DFT results

crystal  symmetry  system  method  remark  result  experimental value
Fe(H$_2$PO$_4$)$_2$·2H$_2$O  P2$_1$/c  -  r²SCAN+U+rVV10  -  mean Bader charge (Fe) 1.57 e; mean Bader charge (H) 0.66 e; mean Bader charge (P) 3.88 e; mean Bader charge (O) -1.46 e  -
cotunnite-type BaH$_2$  -  -  r2SCAN  -  shear modulus 18.1 GPa; Young's modulus 45.5 GPa; Poisson ratio 0.26; density 4.17 g/cm³; hydrostatic bulk modulus 30.7 GPa; universal anisotropy index 0.07  density 4.156 g/cm³ (orthorhombic)
Au$_5$Sr  F-43m  -  r2SCAN  -  lowest optical phonon at the zone centre (negative if imaginary) 37.72 cm⁻¹  -
alpha-Dy$_2$S$_3$  -  temp. 600 K  r2SCAN  -  frequency below which heat is carried in 100 nm grains (50%) 58 cm-1; frequency below which heat is carried in 100 nm grains (90%) 136 cm-1  -
Cu$_2$Rh$_4$Y$_2$B  I4/mmm  -  r2SCAN  -  field gradient Vzz (Y) -1.35 ×10²¹ V/m²; field gradient's asymmetry (Y) 0.00; field gradient Vzz (Rh) -6.03 ×10²¹ V/m²; field gradient's asymmetry (Rh) 0.99; field gradient Vzz (Cu) -1.10 ×10²¹ V/m²; field gradient's asymmetry (Cu) 0.00  -
Ni$_3$P (110) grown on ThOTe (001)  -  -  r²SCAN+rVV10  -  shortest distance across 2.47 Å; interface dipole 0.140 eV  -
Pm$_2$LaCs$_3$S$_6$  C2/m  -  r²SCAN+rVV10 shifted to the HSE06 gap  4f levels left out  onset of direct absorption at 1 per μm 3.44 eV; theoretical onset above band gap 0.33 eV; onset of direct absorption at 10 per μm 3.62 eV; direct absorption at 589 nm 0.00 per μm; efficiency of an ideal solar cell 0.5 μm thick by direct absorption 1.4 %  -
BaPdPt2O6  Cmmm  on the lattice of SrPdPt2O6  MACE-MPA-0 (machine-learned potential)  -  lowest optical phonon at the zone centre (negative if imaginary) 69.65 cm⁻¹  -
Ba$_3$SSe$_2$  P-3m1  -  r2SCAN  -  mean electron effective mass 0.43 m_e  -
ThCe$_2$La$_3$P$_6$  C2/m  -  r²SCAN+rVV10  -  magnetisation 0.068 T; spin polarisation at Fermi level 51 %  -
Bi$_2$In$_4$Ba$_3$  C2/m  -  r²SCAN+rVV10  -  colour CIELAB (L*) 77; colour CIELAB (a*) -1; colour CIELAB (b*) -1; colour CIELAB (C*) 1  -
NpBaS$_3$  Pnma  -  r²SCAN+rVV10  -  other spins edge below the valence band top 0.84 eV; other spins edge above the conduction band bottom 0.96 eV  -